With PBEsol, we obtain for SnAl$_5$Sr$_4$ (Amm2, No. 38) a volume of the unit cell (20 atoms) of 590.7 Å³.

With r²SCAN, we obtain for SnPt$_2$MgSr (I-4m2, No. 119) a unit cell volume (10 atoms) of 222.0 Å³.

Calculations on Ni$_2$NbTaTi$_2$Ge$_{10}$ (I4/mmm, No. 139) with PBEsol yield a unit cell volume (32 atoms) of 495.0 Å³.

Calculations on Tl$_2$Te$_5$ (C2/m, No. 12) with r2SCAN+rVV10 yield a unit cell volume (14 atoms) of 492.0 Å³ and a volume per atom of 35.14 Å³.

With r2SCAN+rVV10, we obtain for CdRbCl$_3$ (P4/mmm, No. 123) a cell volume (Z = 1) of 132.6 Å³.

Calculations on CdBaRb$_4$O$_4$ (Cmc2$_1$, No. 36) with r²SCAN yield a unit cell volume of 995.6 Å³ and a number of formula units Z of 4.

Calculations on Al$_{16}$Cu$_8$Ag$_8$GeS$_{31}$ (Cm, No. 8) with r2SCANh yield a unit cell volume of 2532 Å³, a number of atoms in the cell of 128 and a volume per atom of 19.78 Å³.

Calculations on ScYAl2O6 (P4/mmm) with PBE yield a unit-cell volume (Z = 1) of 99.18 Å³ and a volume per atom of 9.918 Å³.

With r²SCAN, we obtain for Pd9AgBi2 (P4/mmm) a volume of the conventional unit cell of 199.4 Å³ and a number of formula units Z of 1.

Calculations on Cd2Sb4SiBr8 (P3m1) with r2SCAN+rVV10 yield a volume of the conventional unit cell of 993.9 Å³ and a number of atoms in the cell of 30.

With r²SCAN, we obtain for Al$_3$PtY$_2$ (P6$_3$/mmc, No. 194) a cell volume of 231.6 Å³ and a number of atoms in the cell of 12.

With PET-OMat-S (machine-learned potential), we obtain for GaZn$_2$Ag$_4$ (Cmmm, No. 65) a unit cell volume of 247.7 Å³ and a number of atoms in the cell of 14.

Calculations on AlAg$_2$Sc (Fm-3m, No. 225) with PET-OMAD-S (machine-learned potential) yield a unit cell volume (16 atoms) of 275.6 Å³.

With PBEsol, we obtain for TaTi (Pmmn, No. 59) a volume of the conventional unit cell (Z = 2) of 69.13 Å³.

With LDA, we obtain for chalcopyrite SnCdAs$_2$ a cell volume (Z = 4) of 432.9 Å³.

Calculations on Ti2NbC2 (C2/c) with PET-OMat-S (machine-learned potential) yield a volume of the unit cell of 253.3 Å³ and a number of atoms in the cell of 20.

With PBE, we obtain for AlTaO4 (Pc) a unit cell volume of 120.2 Å³, a number of atoms in the cell of 12 and a volume per atom of 10.02 Å³.

Calculations on Na$_4$CmO$_4$ (C2/m, No. 12) with r²SCAN yield a volume of the unit cell of 270.0 Å³, a number of atoms in the cell of 18 and a volume per atom of 15.00 Å³.

Calculations on Li$_2$ThC$_3$N$_6$ (P3$_1$12, No. 151) with r²SCAN yield a cell volume V (Z = 3) of 464.0 Å³.

With r2SCAN+rVV10, we obtain for Cr$_3$RbO$_8$ (C2/m, No. 12) a volume of the conventional unit cell (Z = 2) of 359.3 Å³ and a volume per atom of 14.97 Å³.

With PBEsol, we obtain for Ni$_7$PdGe$_4$ (P-3m1, No. 164) a volume of the unit cell (Z = 1) of 141.9 Å³ and a volume per atom of 11.82 Å³.

Calculations on MoVAgTeO$_8$ (P-1, No. 2) with r²SCAN yield a volume of the conventional unit cell of 375.1 Å³ and a number of formula units Z of 2.

With r2SCAN+U, we obtain for hexagonal FeBaO$_3$ a volume of the conventional unit cell of 385.2 Å³ and a number of atoms in the cell of 30.

Calculations on ZnHgS$_2$ (Pna2$_1$, No. 33) with r²SCAN yield a unit cell volume (16 atoms) of 360.3 Å³ and a volume per atom of 22.52 Å³.

Calculations on BaMg2As2 (C2/m) with LDA yield a conventional cell volume (Z = 2) of 256.7 Å³.

With MACE-MPA-0 (machine-learned potential), we obtain for CoPdPt (Imm2) a cell volume V (Z = 2) of 85.39 Å³.

With r2SCANh, we obtain for ZrPdF$_6$ (R-3, No. 148) a unit cell volume (hexagonal axes) of 379.2 Å³ and a number of atoms in the cell of 24.

Calculations on Sn$_3$Pd$_4$Y (Pm, No. 6) with r²SCAN yield a conventional cell volume (Z = 1) of 155.2 Å³.

Calculations on MgY2SnO6 (P-6m2) with r²SCAN yield a conventional cell volume of 134.0 Å³ and a number of atoms in the cell of 10.

Calculations on Ti$_2$ScCaBa$_2$O$_9$ (P-3m1, No. 164) with rMS-RPBEl yield a unit-cell volume (15 atoms) of 199.7 Å³ and a volume per atom of 13.32 Å³.

With r²SCAN, we obtain for Cd$_2$MgSSe$_2$ (P3m1, No. 156) a unit cell volume of 127.5 Å³ and a number of atoms in the cell of 6.

Calculations on Zn3SnS4 (P4/mmm) with r²SCAN yield a conventional cell volume (8 atoms) of 146.6 Å³.